First-principles data

When CaLaPd2As2 in P-3m1 (-2.25% (0001) biaxial strain, out-of-plane dimension fixed) is calculated with WC, the density of states within about 0.2 eV of the Fermi level is 0.253 states/eV per atom.

When CsNaMgTe2 in C2/m is calculated with r2SCAN+rVV10, the electron mass (along b) is 0.22 m_e, the electron mass (at 12° from a) is 0.31 m_e and the electron mass (at 12° from the normal to the ab plane) is 0.32 m_e.

We ran GAM on a freestanding sheet of Mn2NiO8 and found that its largest spin moment on one atom is 1.365 μB.

We ran r2SCAN with hybrid band edges on amorphous ZrO2 on GaN (remark: a learned potential made the glass) and found that its hole barrier is 1.148 eV. As measured, the interface of GaN with ZrO2 has a valence band offset of 1 eV (GaN's edge is the higher, film, ZrO2 by atomic layer deposition, XPS).

We ran DD-RSH-CAM on H at an interstitial site (H_{i}) in Bi2MgO4 in C2/m and found that its transition level above valence band (+1/-1) is 3.68 eV and its transition level below conduction band (+1/-1) is 0.39 eV.

When a vertical BiOCl/PtSTe heterostructure of monolayers is calculated with r2SCAN+rVV10 with HSE06 band edges (remark: this method failed a lab check: barrier for holes), the hole barrier from the lower sheet into the upper is 3.20 eV.

We ran r2SCAN+rVV10 on CrTeS4 in P2/m (at 600 K) and found that its median free path (heat carriers) is 28 nm, its median speed (heat carriers) is 3.1 km/s and its median lifetime (heat carriers) is 7.7 ps.

When CuTi2O2(PO4)2 in P21/c is calculated with DFT-r2SCAN, the vibrational free energy (50 K) is 89 meV/atom, the vibrational free energy (100 K) is 88 meV/atom, the vibrational free energy (200 K) is 81 meV/atom, the vibrational free energy (298 K) is 67 meV/atom, the vibrational free energy (600 K) is -5 meV/atom and the vibrational free energy (1000 K) is -153 meV/atom.

We ran DFT-r2SCAN on Co4Ga3Al in P4/mmm and found that its formation energy is -0.3 eV/atom.

When TiP3TeO12 in R3c is calculated with DFT-r2SCAN, the calculated band gap is 0.0 eV.

When Ru(NH3)2(NO)Cl3 in P21/c is calculated with r2SCAN+rVV10, the distance to the next valence band is 0.00 eV.

We ran DFT-r2SCAN on Sc4Ru2Sn5 in P2/m and found that its width of hyperbolic range is 0.00 eV and its mean interband ε2 from 800 to 2500 nm is 45.